Calculated properties

pyrite CoS₂ / LDA / conventional cell volume (Z = 4): 152.3 Å³
Ba₂CaPbNb₄O₁₂ (space group No. 139) / SevenNet-0 (machine-learned potential) / conventional cell volume: 557.8 Å³ / number of formula units Z: 2
LiMn3Co3P4 (space group P-6m2) / r2SCAN / conventional cell volume: 131.9 Å³ / number of formula units Z: 1
YOs (space group No. 194) / optB88-vdW / conventional cell volume (Z = 2): 94.08 Å³ / volume per atom: 23.52 Å³
ScAu₆Zn₈ (space group No. 148) / r2SCAN / conventional cell volume (hexagonal axes): 796.1 Å³ / number of atoms in the cell: 45 / volume per atom: 17.69 Å³
SnZrSSe₃ (space group No. 156) / PBE+D3(BJ) / conventional cell volume (Z = 1): 146.6 Å³ / volume per atom: 24.43 Å³
Ba3CaLa2Cu6O13 (space group Cm) / r2SCAN / conventional cell volume (50 atoms): 713.0 Å³
L11 NiCu / PBEsol / conventional cell volume (hexagonal axes, 6 atoms): 64.50 Å³
SrTbAl₄ (space group No. 44) / r2SCAN / conventional cell volume: 275.9 Å³ / number of atoms in the cell: 12
MgInNO (space group No. 26) / HSE06 / conventional cell volume: 111.0 Å³ / number of formula units Z: 2
La₂Sc₃LuO₉ (space group No. 156) / BEEF-vdW / conventional cell volume (15 atoms): 203.2 Å³
Zr₃O₄F₄ (space group No. 174) / r2SCAN / conventional cell volume: 153.4 Å³ / number of formula units Z: 1 / volume per atom: 13.95 Å³